Computed values

Compound; Symmetry; System; Method; Remark; Result
C12H28B10Si2; C2/m, #12; -; r2SCAN+rVV10; -; "effective mass of holes normal to the (100) plane 2.1 m_e; effective mass of holes in the b direction 6.3 m_e; hole effective mass along the c axis 8.7 m_e"
CGd2N2O2; P6_3/mmc, #194; -; r2SCAN; -; "electron density-of-states effective mass 7.9 m_e; effective DOS N_c (T = 300 K) 5.5e+20 cm⁻³; energy offset of the next same-spin conduction band 0.00 eV; hole effective mass 3.0 m_e; density of states effective mass of holes 6.5 m_e; effective density of states in the valence band at 300 K 4.1e+20 cm⁻³"
Ni2RhZn3(101) surface; P4/mmm, #123; 11.0 Å film; vdW-DF3-opt2; doubtful: it includes the strain energy of another functional's geometry; surface energy per unit area 2.20 J/m²
Fm-3m LiH(100) on F-43m InP(100), fit 2; -; -; r2SCAN+rVV10 with HSE06 band edges; -; "valence band offset ΔE_v (positive if lower in the substrate) -1.09 eV; conduction band offset ΔE_c (positive if lower in the substrate) 1.49 eV"
SiCl4; I-43m; -; HSE06+BSE; -; "binding energy of the lowest Q = 0 exciton 3.086 eV; E_X (lowest bright state) 5.434 eV; optical absorption threshold at 10 per micron 5.301 eV; reflectance at 589 nm 5.587 %; refractive index at 589 nm 1.619"
IrMg5Pd4; P4/mmm, #123; -; PBEsol; -; lowest Γ-point phonon frequency excluding acoustic modes (imaginary reported as negative) 58.80 cm⁻¹
CaAg7F12; Immm; -; r2SCAN; -; "V_zz(Ca) 4.52 ×10²¹ V/m²; electric field gradient asymmetry η at the calcium nucleus 0.40; absolute value of eQV_zz/h at the calcium nucleus 4.46 MHz; position of the highest-frequency peak in the calcium NQR spectrum 0.940 MHz"
Ga3SnSr4; Pmm2, #25; -; r2SCAN; -; "shear modulus 22.5 GPa; Young's modulus 55.1 GPa; Poisson's ratio (μ) 0.23; mass density 4.38 g cm⁻³; bulk modulus (K) 33.3 GPa"
ordered Ga0.6Al0.4; P-1, #2; -; r2SCAN; -; "unscreened free-carrier plasma energy ħω_p 10.28 eV; lowest principal unscreened plasma frequency 9.36 eV; ħω of the lowest plasmon 14.42 eV; plasmonic FOM (−Re ε/Im ε) at 633 nm 2.9; solar absorptance α_s (opaque) 7 %; light transmittance τ_v of a 10 nm layer 8 %"
Ge3Y; Cmcm, #63; at 4 GPa; PBEsol; -; volume per atom 19.1 Å^3/atom
Ag2BaS2; I4/mmm, #139; -; r2SCAN; -; "maximum phonon frequency 266 cm⁻¹; average phonon wavenumber 118 cm⁻¹; T_D derived from the average phonon frequency 226 K; width of the largest phonon bandgap 0 cm⁻¹; zero-point energy (ZPE) 21.9 meV atom⁻¹; specific heat at constant volume at 298 K 0.289 kJ/(kg K)"
ordered LiSe0.75S0.25; P3m1, #156; +5.4% shear strain between [0001] and [11-20]; MACE-MPA-0 (machine-learned potential); -; lowest Γ-point phonon frequency excluding acoustic modes (imaginary reported as negative) 24.92 cm⁻¹